DFT results

At the r²SCAN+rVV10 level, As1 Ge1 Te1 Tl1 (Pmn2₁) shows a volume of the unit cell (Z = 2) of 231.4 Å³.

At the MACE-MPA-0 (machine-learned potential) level, In1 O3 Sc1 (R3c) shows a cell volume (hexagonal axes) of 378.7 Å³ and a number of atoms in the cell of 30.

At the PET-OMat-S (machine-learned potential) level, TaWNb2Si4As4 (I4mm) shows a cell volume of 387.6 Å³, a number of formula units Z of 2 and a volume per atom of 16.15 Å³.

At the PET-OMAD-S+D3(BJ) (machine-learned potential) level, Be2 F5 K1 (C2) shows a unit-cell volume of 203.6 Å³ and a number of formula units Z of 2.

At the PBEsol level, Cu2 O5 S2 Sc2 Sr3 (I4/mmm) shows a unit-cell volume (Z = 2) of 418.2 Å³.

According to PET-OMat-S (machine-learned potential), rhombohedral double perovskite Ba₂LaIrO₆ has a cell volume (hexagonal axes) of 484.6 Å³ and a number of formula units Z of 3.

At the r²SCAN level, K2PO2N (Cmcm) shows a volume of the unit cell of 382.3 Å³, a number of formula units Z of 4 and a volume per atom of 15.93 Å³.

At the r²SCAN level, K8 Pb1 (R3̄) shows a cell volume V (hexagonal axes) of 1751 Å³, a number of formula units Z of 3 and a volume per atom of 64.84 Å³.

According to PBE, Pb1 Se2 Sn1 (P4/mmm) has a volume of the unit cell of 115.3 Å³ and a number of atoms in the cell of 4.

According to r²SCAN, O15 Ta2 V4 (P4/n) has a unit-cell volume (Z = 2) of 530.5 Å³.

According to AM05, Cr2GeC MAX phase (P63/mmc) has a unit cell volume (Z = 2) of 86.08 Å³ and a volume per atom of 10.76 Å³.

According to r²SCAN+rVV10, Hf1 S1 Se1 (P3̄m1) has a cell volume V (6 atoms) of 142.2 Å³ and a volume per atom of 23.70 Å³.

At the r²SCAN level, Ca1 O1 Pd1 S2 (Cmcm) shows a unit cell volume (Z = 4) of 350.0 Å³.

According to EAM (force field), Al5 Co2 (R3̄m) (remark: doubtful: it relaxed to a cell whose proportions differ from the given one's by over 8%) has a unit cell volume (hexagonal axes) of 315.1 Å³, a number of atoms in the cell of 21 and a volume per atom of 15.00 Å³.

At the r²SCAN+rVV10 level, Ta8BiTe (I4mm) shows a unit cell volume of 416.4 Å³, a number of formula units Z of 2 and a volume per atom of 20.82 Å³.

At the r²SCAN level, Eu1 K1 Na1 O5 Ta1 (P4/nmm) shows a unit cell volume of 265.3 Å³, a number of formula units Z of 2 and a volume per atom of 14.74 Å³.

At the PBEsol level, K1 Li1 O1 (P4/nmm) shows a volume of the unit cell of 77.72 Å³ and a number of atoms in the cell of 6.

At the r²SCAN level, Lu1 Os2 Sn1 (Fm3̄m) shows a unit-cell volume of 277.9 Å³, a number of formula units Z of 4 and a volume per atom of 17.37 Å³.

According to PET-MAD-S 1.6 (machine-learned potential), SrCu4P2 (R-3m) has a unit cell volume (hexagonal axes, Z = 3) of 328.8 Å³.

At the HSE06 level, Al1 Au1 Sr2 (R3m) shows a unit cell volume (hexagonal axes, Z = 3) of 435.7 Å³.

According to MACE-MPA-0 (machine-learned potential), Al1 Ga1 O6 Sc2 (R3) has a unit cell volume (hexagonal axes) of 315.2 Å³ and a number of atoms in the cell of 30.

At the PBEsol level, Fe5 Hf4 Zr1 (P4/mmm) shows a conventional cell volume (10 atoms) of 148.7 Å³ and a volume per atom of 14.87 Å³.

According to PBEsol, Cd1 Mg4 Te8 Zn3 (C2) has a cell volume of 1004 Å³ and a number of atoms in the cell of 32.

At the PBE level, Pb1 Te3 Tl4 (I4/mcm) shows a cell volume V (32 atoms) of 1090 Å³ and a volume per atom of 34.06 Å³.

At the r²SCAN level, Ag2 Ba1 Se4 Si1 (I4̄2m) shows a cell volume V of 420.3 Å³, a number of formula units Z of 2 and a volume per atom of 26.27 Å³.

At the PET-OMat-S (machine-learned potential) level, Ru4IrNi3 (Fmm2) shows a cell volume of 412.7 Å³, a number of formula units Z of 4 and a volume per atom of 12.90 Å³.

According to r²SCAN, B1 YP has a unit cell volume of 183.5 Å³ and a number of atoms in the cell of 8.

According to PBEsol, As2 Pt1 Sr1 Zn1 (I4̄m2) has a unit cell volume (Z = 2) of 200.3 Å³.

According to r²SCAN, Ac1 Cd1 In1 O4 (Pnnm) has a volume of the unit cell (28 atoms) of 435.4 Å³.

At the PBEsol level, O8 Ti1 V2 Zr1 (C222) shows a unit cell volume of 280.0 Å³ and a number of atoms in the cell of 24.

According to r²SCAN+rVV10, Sr1 Te2 (P4/nmm) has a volume of the unit cell of 199.2 Å³ and a number of formula units Z of 2.

At the WC level, HfZr2TiS4O4 (C2) shows a cell volume (24 atoms) of 421.8 Å³.